Calculated properties

Within r²SCAN, SrZrTiIr2 (space group I-4m2) is found to have a calculated Eg of 0.00 eV.

Ga5AlP3Sb3 (space group P3m1) (same cell size and shape as Ga5AlP3As3) was studied in r²SCAN+D3(BJ), where its calculated Eg equals 0.00 eV.

Sr3Ta6Si4O26 (space group P-62m) was studied in HSE06, where its calculated Eg equals 4.75 eV.

Within r²SCAN0, Rh2O3 (space group R-3c) is found to have a calculated Eg of 3.68 eV. In experiments on it, the band gap is 1.4 eV (I).

Within HSE06, BaInF5 (space group P2_12_12_1) is found to have a calculated Eg of 6.52 eV.

Within HSE06, YCuSeS (space group P3m1) is found to have a calculated Eg of 2.20 eV.

P2N6H10S (space group P21/c) was studied in HSE06, where its calculated Eg equals 5.65 eV.

Within MVS, HgCd2S2Se (space group R3m) (same cell size and shape as HgMg2S2Se) is found to have a calculated Eg of 1.46 eV.

Ir2Sn2SeS (space group Pc) ((010) plane strained biaxially by +2.4%, remaining dimensions unchanged) was studied in HSE06, where its calculated Eg equals 0.98 eV.

Within HSE06, double perovskite Ba2LuTaO6 is found to have a calculated Eg of 5.07 eV.

Within HSE06, Pd2CuSn (space group I4/mmm) (-3% biaxial strain in the (010) plane) is found to have a calculated Eg of 0.00 eV.

GePbSi2C3Sn (space group Cm) was studied in HSE06 (remark: doubtful), where its calculated Eg equals 0.22 eV.

Within HSE12s, BaZnCdGa2 (space group Imm2) is found to have a calculated Eg of 0.00 eV.

Within PBEsol, Nb4GePN2 (space group P-6m2) is found to have a calculated Eg of 0.00 eV.

Sr2Ag2PSb (space group P-6m2) (under 1.5 GPa) was studied in HSE06, where its calculated Eg equals 0.38 eV.

Within vdW-DF-C09, Cr3SnGe2 (space group P6/mmm) is found to have a calculated Eg of 0.00 eV.

Bi2Pt2O7 (space group Fd-3m) was studied in HSE06, where its calculated Eg equals 2.09 eV.

CuGePS (space group R3m) was studied in PBEsol, where its calculated Eg equals 0.00 eV.

Hg2Cd2ZnTe5 (space group I-4m2) was studied in HSE06, where its calculated Eg equals 0.87 eV.

Within HSE06, MnCuPt8 (space group P4/m) (remark: not the ground state) is found to have a calculated Eg of 0.00 eV.

Within HSE06, cubic KAlO2 is found to have a calculated Eg of 4.56 eV.

Within r²SCAN, Cs2MgH4 (space group I4/mmm) (-0.8% uniaxial strain along [100]) is found to have a calculated Eg of 3.52 eV.

GaBiS2 (space group P2/c) was studied in PBEsol, where its calculated Eg equals 0.00 eV.

Within HSE06, CeY2PuO8 (space group Pmmm) is found to have a calculated Eg of 1.62 eV.

CaZnC2O6 (space group R-3) was studied in DD-r²SCANH, where its calculated Eg equals 8.44 eV.

Within r²SCAN+rVV10, Sr4Ir4CdInSi2 (space group I4mm) is found to have a calculated Eg of 0.00 eV.

Pd5Ag3 (space group Cmmm) was studied in rMS-RPBEl, where its calculated Eg equals 0.00 eV.

CaCr2F10 (space group C2) was studied in HSE06, where its calculated Eg equals 3.47 eV.

Within r²SCAN, fcc Ir (space group Fm-3m) (+1.6% axial strain along [110] at fixed cross-section) is found to have a calculated Eg of 0.00 eV. As measured, unstrained Ir (fcc, Fm-3m) has a band gap of 0 eV (a metal, no gap).

Within r²SCAN, TbZnSn2 (space group P4/nmm) (remark: 4f levels left out) is found to have a calculated Eg of 0.00 eV.

Within HSE06, Bi6NpO12 (space group R-3) is found to have a calculated Eg of 3.40 eV.

MgZn6Se5Te2 (space group R3m) ((0001) in-plane biaxial strain of -0.8%) was studied in HSE06, where its calculated Eg equals 1.23 eV.